Simulation summary

Formula & Symmetry & Functional & Remark & Magnetic moment per atom [μB/atom] \\
\hline
ScMg8LiO10 & Cmmm & r2SCAN meta-GGA & - & 0.00 \\
Pd3FeMn & I4_1/amd & r2SCAN meta-GGA & - & 0.00 \\
CsV2P5O16 & Pc & r²SCAN+U & the magnetic order is undecided & 0.17 \\
AgCs2I3 & Cmc2_1 & GGA-PBE & - & 0.00 \\